Calculated properties

When a CO2W2(10-10) slab (P-6m2, hexagonal) is calculated with r²SCAN, the surface energy σ is 2.96 J/m^2.
When AlCa2NdO5 (P4mm, tetragonal) is calculated with r²SCAN, the formation energy per atom is -3.39 eV per atom.
We ran PBEsol on AlInP2 (P-4m2) and found that its density is 3.718 g/cm³, its mean nearest-neighbor separation is 2.420 angstrom, its average nearest-neighbor distance around In (CN = 4) is 2.527 angstrom and its average nearest-neighbor distance around Al (CN = 4) is 2.385 angstrom.
We ran r²SCAN on BaF6Pb2 (Immm, orthorhombic) and found that its ε(0) is 27.3.
We ran PBEsol on SnSiO4 (I-4) (-3.6% uniaxial strain along [001], other dimensions held) and found that its strain energy per atom is 3.024 meV per atom and its uniaxial stress (tension positive) is -1.119 GPa.
When TiFe3 (Pm-3m) is calculated with r²SCAN, the net magnetization is 1.46 μB/atom.
When H2MoTi2 (I4/mmm, tetragonal) is calculated with linear response in PBEsol, the total EPC strength is 0.64.
When CrITe (I41md, tetragonal) is calculated with r2SCAN+rVV10, the formation energy per atom is -0.54 eV per atom.
When CaGaHSi (P3m1, trigonal) is calculated with PET-MAD-S 1.6 (machine-learned potential), the formation energy per atom is -0.46 eV per atom.
When InN3ScY (P3m1, trigonal) is calculated with PBEsol, the shear modulus (VRH average) is 105.1 GPa, the E_Hill is 265.1 GPa, the elastic tensor component C11 is 353.7 GPa, the elastic tensor component C12 is 112.4 GPa and the elastic tensor component C13 is 97.59 GPa.
We ran r2SCAN+rVV10 on LiBC2 (Amm2) and found that its net magnetization is 0.00 μB/atom.
When vanadium monosulfide (P63/mmc, hexagonal) is calculated with r2SCAN+rVV10, the density is 4.46 g/cm³, the energy relative to competing phases is -100 meV per atom and the cohesive energy Ec is 5.34 eV per atom. When VS (P63/mmc) is measured, the density is 4.89 g/cm³ (hexagonal, theoretical density).
We ran r2SCAN+rVV10 on BeCl3Cs (Pm-3m, cubic) and found that its density is 3.76 g/cm³ and its cohesive energy Ec is 3.41 eV per atom.
We ran PBEsol on Al4P3As (R3m) and found that its bulk elastic modulus is 83 GPa.
We ran PBEsol on zinc-blende silicon carbide (+3% biaxial strain in the (110) plane) and found that its density is 3.061 g/cm³, its mean nearest-neighbor separation is 1.903 angstrom, its shortest Si–neighbor distance in the first coordination shell is 1.903 angstrom, its d_max from Si to its first coordination shell is 1.935 angstrom and its strain component in the direction normal to (110) is -0.776 %. Experiment gives unstrained SiC (3C, F-43m) a density of 3.2 g/cm³ (300 K).
We ran PBE on C2SiTi (R3m, rhombohedral) and found that its electron effective mass m* is 0.82 m_e.
When Li2MgO4Ti (P4/nmm, tetragonal) is calculated with HSE06, the calculated direct band gap is 3.82 eV.
We ran r2SCAN0 on hexagonal potassium lithium sulfate and found that its formation energy per atom is -2.09 eV per atom.
When LuCoSi2 (Cmcm) is calculated with r²SCAN, the density is 7.82 g/cm³, the cohesive energy Ec is 5.30 eV per atom and the density of states at the Fermi energy is 0.42 per eV per atom.
We ran an optimally tuned hybrid with spin-orbit coupling on K2CaZrSe4 (C2/m) and found that its calculated bandgap is 2.12 eV.
We ran PBEsol on Ca2MoFeSi2 (P-4m2) (at 3 GPa) and found that its volume is 18.7 Å^3/atom.
We ran PBEsol on AsIn4N2Sb (Pmm2, orthorhombic) (1 + 1 superlattice) and found that its average nearest-neighbor distance around As (CN = 4) is 2.592 angstrom.
When Hg9Te (P21, monoclinic) is calculated with r²SCAN, the density is 10.76 g/cm³, the cohesive energy Ec is 0.66 eV per atom and the density of states at the Fermi energy is 0.15 per eV per atom.
When wurtzite CdSe (P63mc) (at 3 GPa) is calculated with LDA, the hole conductivity effective mass (directional harmonic mean) is 0.148 m_e. When CdSe (P63mc) at ambient pressure is measured, the hole mass is 0.6 m_e.
We ran r2SCAN+rVV10 on K6PdTe2 (P-62m, hexagonal) and found that its lowest optical phonon frequency is 47 1/cm and its highest zone-centre vibrational frequency including the LO shift is 150 1/cm.
We ran r²SCAN on FeGa (P4/mmm) and found that its density is 7.99 g/cm³, its cohesive energy Ec is 3.78 eV per atom and its density of states at the Fermi energy is 0.372 per eV per atom.
When CMoOTa (P3m1, trigonal) (on the lattice of TaMoCN) is calculated with PBEsol (remark: doubtful), the direction-averaged Drude plasma frequency is 5.280 eV and the intraband plasma frequency ωp (E ∥ ab) is 6.052 eV.
When Mg3Pd3Sb2Sn (I-4m2, tetragonal) (wavelength: 633, thickness: 10) is calculated with PBEsol, the smallest eigenvalue of the plasma frequency tensor is 5.27 eV, the optical transmission window width above the lowest-energy plasmon is 0.00 eV, the reflectance at 633 nm is 67 %, the −ε1/ε2 at 633 nm is 1.75, the lightness L* is 59 and the colour coordinate a* is 46.
When ordered Ge0.4Si0.6C (P3m1, trigonal) is calculated with PET-OMat-S (machine-learned potential), the volume is 11.2 Å^3/atom.
When Sc2VO4(AsO4) (I-4m2) is calculated with HSE06, the calculated direct band gap is 4.78 eV.
We ran r2SCAN+rVV10 on LiSSi7 (P-3m1, trigonal) and found that its density is 2.24 g/cm³, its energy relative to competing phases is 34 meV per atom and its cohesive energy Ec is 4.57 eV per atom.
When Li2B4O7 (I41cd) is calculated with r2SCAN, of the electrons alone, at long wavelengths, the optical birefringence is 0.055 and the real part of the refractive index is 1.599. In experiments on it, the size of the birefringence is 0.055 (at 1014 nm) and the refractive index is 1.612 (at 589 nm, middle principal value).